Calculated properties

| Crystal | Symmetry | Method | Remark | Total magnetic moment [μB/formula unit] |
|---|---|---|---|---|
| Ni4Fe3 | Immm, no. 71 | r²SCAN | - | 11.45 |
| C14H20CuF12N2O2 | P2/c, no. 13 | HSE06+D3 | another spin order may be lower | 1.00 |